With PBEsol+DMFT, we obtain for PdFe4Zr (space group F-43m, no. 216) a Sommerfeld coefficient of 179.82 mJ/(mol K²).

Calculations on the (001) facet of PtCo (space group P4/nmm, no. 129) (film 7.2 angstroms in thickness) with PBEsol+DMFT yield a Sommerfeld coefficient of 42.76 mJ/(mol K²).

With r2SCAN, we obtain for Cu6MgGe2 (space group P4/mmm, no. 123) an energy above the hull (EAH) of 100 meV atom⁻¹, a cohesive energy (E_coh) of 3.62 eV atom⁻¹, a DOS(EF) of 0.28 per eV per atom, a bare electronic specific heat coefficient γ of 5.94 mJ/(mol K²) and a density of 7.20 g/cc.

Calculations on Al3Ni2Ti (space group P-3m1, no. 164) with PBEsol+DMFT yield a Sommerfeld coefficient of 9.240 mJ/(mol K²).

With PBEsol+DMFT, we obtain for Sn5Fe (space group I4/mcm, no. 140) a Sommerfeld coefficient of 36.384 mJ/(mol K²).

With r2SCAN+rVV10, we obtain for BiMgBaF (space group P4/nmm, no. 129) a vibrational entropy at 50 K of 24.0 J/(mol K), a vibrational entropy at 100 K of 60.8 J/(mol K), a vibrational entropy at 200 K of 116.4 J/(mol K), a vibrational entropy at 298 K of 153.6 J/(mol K), a vibrational entropy at 600 K of 221.2 J/(mol K) and a vibrational entropy at 1000 K of 272.0 J/(mol K).

With r2SCAN, we obtain for LaB2C (space group R-3m, no. 166) an energy above the hull (EAH) of 22 meV atom⁻¹, a cohesive energy (E_coh) of 6.50 eV atom⁻¹, a DOS(EF) of 0.30 per eV per atom, a bare electronic specific heat coefficient γ of 2.84 mJ/(mol K²) and a density of 5.52 g/cc.

Calculations on Fe0.62B0.31C0.07 metallic glass with r2SCAN (remark: a learned potential made the glass) yield a vibrational entropy at 300 K of 2.51 k_B per atom and a zero-point energy of 60.8 meV atom⁻¹.

With r2SCAN+rVV10, we obtain for Mn3Cs2Te4 (space group Ibam, no. 72) a vibrational entropy at 50 K of 90.0 J/(mol K), a vibrational entropy at 100 K of 196.2 J/(mol K), a vibrational entropy at 200 K of 333.0 J/(mol K), a vibrational entropy at 298 K of 419.4 J/(mol K), a vibrational entropy at 600 K of 573.3 J/(mol K) and a vibrational entropy at 1000 K of 687.6 J/(mol K).

With r2SCAN, we obtain for NiFeAs (space group Pm, no. 6) an energy above the hull (EAH) of 73 meV atom⁻¹, a DOS(EF) of 0.29 per eV per atom, a bare electronic specific heat coefficient γ of 2.04 mJ/(mol K²) and a density of 8.16 g/cc.

With r2SCAN, we obtain for Zn2Co4La3 (space group C2/m, no. 12) an energy above the hull (EAH) of 98 meV atom⁻¹, a cohesive energy (E_coh) of 3.81 eV atom⁻¹, a DOS(EF) of 0.66 per eV per atom, a bare electronic specific heat coefficient γ of 13.95 mJ/(mol K²) and a density of 7.26 g/cc.

With PBEsol+DMFT, we obtain for Ca2NiO3Br (space group P4/nmm) a Sommerfeld coefficient of 39.830 mJ/(mol K²).

With PBEsol+DMFT, we obtain for Zn4FeTi5 (space group P4/mmm, no. 123) (using the Zr5FeZn4 cell parameters) a Sommerfeld coefficient of 38.52 mJ/(mol K²).

With PBEsol+DMFT, we obtain for CrZnO3 (space group R-3, no. 148) a Sommerfeld coefficient of 51.10 mJ/(mol K²).

With PBEsol+DMFT, we obtain for MoOBr2 (space group C2/m) a Sommerfeld coefficient of 5.348 mJ/(mol K²).

Calculations on Ni2Zn3Si (space group Fd-3m) with r2SCAN yield an isobaric heat capacity at 300 K of 143.4 J/(mol K), a gravimetric heat capacity (T = 300 K) of 0.419 J/(g K) and a Cel of 1.2 J/(mol K).